With DFT-r2SCAN, we obtain for Ti<sub>2</sub>Pd<sub>3</sub>Sn intermetallic (space group P-3m1, #164) a bulk elastic modulus of 152 GPa.
Calculations on tantalum vanadium oxide (TaV<sub>2</sub>O<sub>6</sub>) (space group P4<sub>1</sub>, #76) with r²SCAN+U yield a mean atomic volume of 10.6 Å³/atom.
Calculations on the 99Ru Mössbauer spectrum of Hf2Ru5GaSi2 (space group P4/mbm) with DFT-r2SCAN yield a mean IS (vs. metallic Ru) of -0.37 mm/s.
With the Boltzmann equation for a metal (on r²SCAN's electron-phonon coupling, with PBEsol's spin-orbit correction), we obtain for copper beryllium telluride (Cu<sub>3</sub>BeTe<sub>4</sub>) (space group I-42m, #121) (spin-orbit: if heavy) a r2SCAN electron-phonon resistivity at 300 K, SOC-corrected where applicable of 36.58 μΩ cm, a r2SCAN electron-phonon resistivity at 300 K in the lowest-resistivity direction, including any SOC correction of 35.11 μΩ cm, a r2SCAN electrical resistivity anisotropy ratio (max/min, including any SOC correction) of 1.06, an electron mean free path λ at 300 K (r2SCAN, with any SOC correction) of 7.4 nm, an electron mean free time in the Drude model at 300 K of 12.0 fs and an electrical resistivity of a square nanowire 8 nm wide at 300 K (r2SCAN, with any SOC correction) of 67.7 μΩ cm.